formula & symmetry & system & theory & zero-phonon line for hole capture in charge state 0 [eV] & relaxation energy for hole capture in charge state 0 [eV] & average phonon energy for hole capture in charge state 0 [meV] & Huang–Rhys factor (lower bound) for hole capture in the 0 charge state & vertical emission energy for radiative hole capture by the 0 state [eV] \\
\hline
magnesite (MgCO3) & R-3c & Tm on Mg's site & r2SCAN with HSE06 band edges & 5.71 & 2.45 & 99 & 24.8 & 3.26 \\